First-principles data

r2SCAN+rVV10 gives RbPdI2Br6 (No. 1) a net moment per formula unit of 0.00 μB.
DFT-r2SCAN predicts that Al4TeS8 (No. 216) has a net moment per formula unit of 0.00 μB.
r2SCAN+rVV10 gives PtTeCl2 (No. 2) a net moment per formula unit of 0.00 μB.
DFT-PBE predicts that Magnéli phase V4O7 has a net moment per formula unit of 6.00 μB.
DFT-r2SCAN predicts that SiBCP (No. 160) has a net moment per formula unit of 0.00 μB.
r2SCAN+U gives MnPdPt2O6 (R3) a net moment per formula unit of 0.00 μB.
r2SCAN+rVV10 gives CsCeZnTe3 (Cmcm) a net moment per formula unit of 0.00 μB.
DFT-r2SCAN predicts that LiCuF3 (Cc) has a net moment per formula unit of 0.00 μB.